First-principles data

* Ba$_{2}$Nd$_{2}$Fe$_{4}$O$_{11}$ (Cmmm, orthorhombic): r2SCAN+U electric field gradient V$_{zz}$ at Ba 7.47 ×10²¹ V/m², Ba-site field-gradient asymmetry parameter 0.83, unsigned quadrupole coupling constant (QCC) of Ba 42.6 MHz, highest-frequency Ba NQR line 23.6 MHz
* AgFeV$_{2}$O$_{7}$ (P$\bar{1}$, triclinic): r²SCAN formation enthalpy -2.0 eV/atom
* YAg$_{2}$ (I4/mmm, tetragonal), (101) face, Ag termination above Y: r²SCAN surface energy 1.4 J/m^2
* In2SSe2 (Imm2): PBEsol Hill shear modulus 13.13 GPa, VRH-averaged elastic modulus E 33.27 GPa, VRH Poisson's ratio 0.267, polycrystalline longitudinal sound velocity 2.864 km/s, transverse sound velocity v$_{t}$ of the polycrystalline aggregate 1.615 km/s
* Sc$_{4}$IrAg$_{3}$ (R$\bar{3}$m, rhombohedral): r²SCAN mean atoms-in-molecules (AIM) basin volume for Sc 11.3 Å^3, mean atoms-in-molecules (AIM) basin volume for Ir 30.6 Å^3, mean atoms-in-molecules (AIM) basin volume for Ag 25.3 Å^3
* Sr$_{3}$CaAu$_{6}$Sn$_{4}$ (R$\bar{3}$m, rhombohedral): r²SCAN bare Drude plasma energy 3.35 eV, lowest bare plasma energy over all polarisations 2.51 eV, lowest plasmon energy 11.61 eV, Q$_{LSP}$ (−ε′/ε″) at 633 nm 0.15, absorptance averaged over the solar spectrum in the opaque limit 40 %, daylight transmittance of a 10 nm film 27 %
* Ir$_{2}$VAl (P4/mmm, tetragonal): r²SCAN elastic constant C$_{11}$ 506 GPa, elastic constant C$_{12}$ 91.4 GPa, elastic constant C$_{13}$ 195 GPa, elastic constant C$_{33}$ 378 GPa, elastic constant C$_{44}$ 167 GPa, elastic constant C$_{66}$ 118 GPa
* BiTeO$_{4}$ (C2, monoclinic), Cl at the O position, site 4c at 0.1 0.3 0.36: r2SCAN with HSE06 band edges 0–0 transition energy for hole capture starting from charge state -1 2.03 eV, Franck–Condon relaxation energy on hole trapping by the -1 charge state 1.21 eV, average vibrational quantum for hole capture by a center of charge -1 36 meV, HR factor S, lower limit (h⁺ capture, charge state -1) 33.5, classical barrier for nonradiative hole capture in charge state -1 0.14 eV, PL peak position for radiative hole capture by the -1 charge state 0.83 eV
* K$_{3}$ThU$_{2}$O$_{9}$ (P3m1, trigonal): r2SCAN+U calculated minimum direct band gap 1.41 eV, calculated band gap with SOC 1.11 eV
* Ta$_{3}$V$_{3}$Ir$_{2}$ (R32, rhombohedral): r²SCAN N(E$_{F}$) 0.43 per eV per atom
* SbSe (R$\bar{3}$m, rhombohedral): rev-vdW-DF2 magnetization M 0.0 μB/atom
* Dy4UC4 (C2/m, no. 12): r²SCAN elongation of the Wulff polyhedron 1.06, equilibrium crystal shape (ECS) flatness 1.155
* Y$_{4}$NiRh$_{2}$Pd (R$\bar{3}$m, rhombohedral), (12$\bar{3}$8) face, no spin: PBEsol surface energy 1.4 J/m^2
* LaMnCuC (P4/nmm, tetragonal): r²SCAN bare Drude plasma energy 1.66 eV, lowest bare plasma energy over all polarisations 1.04 eV, lowest plasmon energy 11.35 eV, absorptance averaged over the solar spectrum in the opaque limit 47 %, daylight transmittance of a 10 nm film 27 %, width of the energy range where the principal components of Re ε differ in sign 0.00 eV
* Cs2NaVO4 (P21/m), electrons: HSE06 + spin-orbit coupling thermoelectric power (TEP) at 900 K with doping of 1e+18 per cubic centimetre -785 μV/K, thermoelectric power (TEP) at 900 K with doping of 1e+19 per cubic centimetre -587 μV/K, thermoelectric power (TEP) at 900 K with doping of 1e+20 per cubic centimetre -388 μV/K, thermoelectric power (TEP) at 900 K with doping of 1e+21 per cubic centimetre -192 μV/K
* NbGa3 (I4/mmm), +0.8% uniaxial strain along [001]: r²SCAN minimum optical phonon frequency ω$_{min}$ at the Γ point (imaginary modes negative) 82.13 1/cm